First-principles data

With r²SCAN, we obtain for the (101) surface of tetragonal RuMo2Ti2 [#139] (terminated by half a layer of Ru, with Mo beneath) an outward relaxation of surface Ru atoms relative to the slab center of -0.27 Å. With PET-OMat-S (machine-learned potential), we obtain for Ti3TaCo4Al4 [Pmm2] a bulk modulus of 142 GPa. With r2SCAN with HSE06 band edges, we obtain for interstitial Mg (Mg_i) in triclinic MgGe2O5 [#2] (under the most favorable growth conditions for the defect) (remark: further charges may be stable) a defect formation energy at the valence band maximum (q = +2) of -3.06 eV and a defect formation energy at the valence band maximum (q = 0) of 5.02 eV. Calculations on Cu2MgSiSeS3 [Pmn21] with r2SCAN+rVV10 yield a formation energy of -0.79 eV/atom.